| Compound | Symmetry | Functional | Result |
|---|---|---|---|
| Ti2N2O | I4/mmm | DFT (r2SCAN) | cell volume V (10 atoms) 141.5 Å³ |
| La2PdAl7 | No. 115 | DFT (r2SCAN) | unit cell volume (Z = 1) 206.6 Å³; volume per atom 20.66 Å³ |
| SnPb2O4 | No. 1 | vdW-DF3-opt1 | unit cell volume 248.5 Å³; number of atoms in the cell 14 |
| Ag2CdGeS3Se | No. 8 | DFT (r2SCAN) | conventional cell volume 380.4 Å³; number of formula units Z 2 |
| ScSnO2 | No. 166 | r2SCAN+rVV10 | unit cell volume (hexagonal axes) 176.9 Å³; number of atoms in the cell 12 |
| SrIr3Ga2 | No. 191 | MS1 | unit cell volume (Z = 1) 104.8 Å³ |
| In3Ga3N4Sb2 | Cm | r2SCAN+rVV10 | unit cell volume 429.9 Å³; number of atoms in the cell 24 |
| Sn2HfSiO6 | No. 146 | sX-LDA | conventional cell volume (hexagonal axes, 30 atoms) 438.2 Å³ |
| La2PtGe2 | No. 12 | DFT (r2SCAN) | volume of the unit cell 493.8 Å³; number of atoms in the cell 20 |
| TlSe-type TlInSe2 | - | r2SCAN0 | unit-cell volume (16 atoms) 458.1 Å³ |
| Hf2TiN | No. 65 | MS1 | volume of the conventional unit cell 130.0 Å³; number of atoms in the cell 8; volume per atom 16.25 Å³ |
| LaAu5 | No. 191 | DFT (PBEsol) | unit-cell volume (Z = 1) 122.8 Å³; volume per atom 20.47 Å³ |
| RbCN5O2 | No. 9 | DFT (r2SCAN) | unit-cell volume (Z = 4) 539.7 Å³; volume per atom 14.99 Å³ |
| TiVMoCo | F-43m | SCAN | volume of the conventional unit cell (16 atoms) 215.1 Å³ |
| Pt4Zn2CdAl | No. 38 | DFT (r2SCAN) | volume of the conventional unit cell (32 atoms) 478.8 Å³ |
| Ru2AlGe2 | No. 123 | DFT (r2SCAN) | cell volume V (Z = 1) 74.20 Å³ |